Calculated properties

With PET-OMat-S (machine-learned potential), we obtain for wurtzite MgS (P63mc) a cell volume of 92.31 Å³ and a number of formula units Z of 2.

With r2SCAN+rVV10, we obtain for pyrite-type PtSb2 (Pa-3) a volume of the conventional unit cell (Z = 4) of 271.8 Å³.

With DFT-LDA, we obtain for NaSbO3 (Pm-3m) (remark: doubtful) a unit cell volume (Z = 1) of 58.49 Å³ and a volume per atom of 11.70 Å³.

Calculations on Mg2Hg3S2Te3 (R3m) with GGA-PBEsol yield a conventional cell volume (hexagonal axes) of 899.8 Å³, a number of atoms in the cell of 30 and a volume per atom of 29.99 Å³.

Calculations on rock-salt InN with r2SCAN meta-GGA yield a unit cell volume of 101.0 Å³ and a number of atoms in the cell of 8.

With B3LYP, we obtain for the magnesium cadmium zinc telluride MgCd2Zn3Te6 (P3m1) a cell volume V (Z = 1) of 401.1 Å³ and a volume per atom of 33.42 Å³.

With GGA-PBEsol, we obtain for CuAgCdSnS2Te2 (C2) a cell volume V of 420.9 Å³, a number of formula units Z of 2 and a volume per atom of 26.31 Å³.

Calculations on Hf9W4Ni (P63/mmc) with r2SCAN meta-GGA yield a unit cell volume of 551.0 Å³ and a number of formula units Z of 2.

Calculations on Sr2Ni4Sn3Ge (P-4m2) with r2SCAN meta-GGA yield a cell volume V of 199.5 Å³, a number of formula units Z of 1 and a volume per atom of 19.95 Å³.

With GGA-PBE, we obtain for intermetallic Fe3Pt2Ni3 (P-4m2) a unit-cell volume (8 atoms) of 101.0 Å³ and a volume per atom of 12.63 Å³.

Calculations on intermetallic Ag3CuIn8 (C222) with GGA-PBE yield a volume of the conventional unit cell of 542.3 Å³ and a number of formula units Z of 2.

With r2SCANh, we obtain for the calcium lanthanum hydride CaLaH5 (P3m1) a unit cell volume (Z = 1) of 91.35 Å³ and a volume per atom of 13.05 Å³.